DFT results

B2Mo2Sc (P4/mbm) / DFT-r2SCAN / field gradient Vzz (Sc): 1.82 ×10²¹ V/m² / field gradient's asymmetry (Sc): 0.00 / quadrupole coupling size (Sc): 9.67 MHz / highest NQR line (Sc): 2.07 MHz / field gradient Vzz (Mo): 4.04 ×10²¹ V/m² / field gradient's asymmetry (Mo): 0.61
Pd4Pt3Cu2 (C2/m) / DFT-r2SCAN / field gradient Vzz (Cu): 0.39 ×10²¹ V/m² / quadrupole coupling size (Cu): 2.07 MHz / highest NQR line (Cu): 1.04 MHz